Calculated properties

Compound & Symmetry & Functional & Remark & Result \\
\hline
MoWTe$_2$Se$_2$ & P3m1 & r2SCAN+rVV10 & - & hull distance 53 meV per atom; cohesive energy 4.54 eV/atom; crystallographic density D$_x$ 8.33 g/cm³; DFT+SOC formation energy -0.390 eV/atom \\
MnMgCaO$_4$F & C2/c & r2SCAN+U & - & hull distance 91 meV per atom; crystallographic density D$_x$ 3.47 g/cm³ \\
MnFr$_4$Sb$_2$Cl$_{12}$ & R-3m & r2SCAN+U+rVV10 & - & hull distance 0.0 meV per atom; crystallographic density D$_x$ 4.49 g/cm³; DFT+SOC formation energy -1.708 eV/atom \\
CuCd2V2O8 & P-1 & DFT-r2SCAN & - & hull distance 18 meV per atom; cohesive energy 4.87 eV/atom; crystallographic density D$_x$ 5.07 g/cm³ \\
ZnMg$_2$BaSe$_4$ & Cmcm & r2SCAN+rVV10 & - & hull distance 77 meV per atom; cohesive energy 3.77 eV/atom; crystallographic density D$_x$ 4.90 g/cm³ \\
YMgScS4 & Imma & DFT-r2SCAN & - & hull distance 16 meV per atom; cohesive energy 5.21 eV/atom; crystallographic density D$_x$ 2.94 g/cm³ \\
AlGa$_2$InO$_6$ & C2/c & DFT-r2SCAN & - & hull distance 38 meV per atom; cohesive energy 5.17 eV/atom; crystallographic density D$_x$ 5.69 g/cm³ \\
TmYO$_4$H$_2$ & Pm & DFT-r2SCAN & 4f levels left out & hull distance 2 meV per atom; crystallographic density D$_x$ 6.28 g/cm³ \\
kyanite-type Al2GeO5 & P-1 & DFT-r2SCAN & - & hull distance 0.0 meV per atom; cohesive energy 5.92 eV/atom; crystallographic density D$_x$ 4.43 g/cm³ \\
Ba2B2O5 & P21/c & DFT-r2SCAN & - & hull distance 11 meV per atom; cohesive energy 6.37 eV/atom; crystallographic density D$_x$ 4.31 g/cm³ \\
LuCm(PO$_4$)$_2$ & I-4m2 & DFT-r2SCAN & - & hull distance 24 meV per atom; cohesive energy 6.32 eV/atom; crystallographic density D$_x$ 6.93 g/cm³; net magnetisation 7 μB per formula unit; DFT+SOC formation energy -3.176 eV/atom \\
monoclinic Rb$_3$MoBr$_6$ & P2$_1$/c & r2SCAN+U+rVV10 & - & hull distance 14 meV per atom; crystallographic density D$_x$ 3.87 g/cm³ \\
HfIn$_2$F$_6$ & P-3m1 & r2SCAN+rVV10 & - & hull distance 66 meV per atom; cohesive energy 4.99 eV/atom; crystallographic density D$_x$ 4.80 g/cm³; DFT+SOC formation energy -3.062 eV/atom \\
Cm2SeF4 & R-3m & DFT-r2SCAN & - & hull distance 0.0 meV per atom; cohesive energy 5.70 eV/atom; crystallographic density D$_x$ 9.83 g/cm³; net magnetisation 0.00 μB per formula unit; DFT+SOC formation energy -3.728 eV/atom \\
In$_2$ScRbCl$_6$ & R-3 & r2SCAN+rVV10 & - & hull distance 32 meV per atom; cohesive energy 3.69 eV/atom; crystallographic density D$_x$ 3.11 g/cm³ \\
RaNa$_4$Br$_6$ & Cmcm & r2SCAN+rVV10 & - & hull distance 26 meV per atom; cohesive energy 3.34 eV/atom; crystallographic density D$_x$ 4.16 g/cm³; DFT+SOC formation energy -1.965 eV/atom \\